PBEsol gives BiMoN₃ in No. 40 a unit cell volume of 306.9 Å³, a number of atoms in the cell of 20 and a volume per atom of 15.34 Å³.

r2SCAN gives Ti2Mo in I4/mmm a unit cell volume of 99.12 Å³ and a number of formula units Z of 2.

PBEsol predicts that BaCa3BiTe2Br in Immm has a unit cell volume (16 atoms) of 544.7 Å³.

SevenNet-l3i5 (machine-learned potential) predicts that InGa₅As₃Sb₃ in No. 8 has a unit cell volume of 660.0 Å³, a number of formula units Z of 2 and a volume per atom of 27.50 Å³.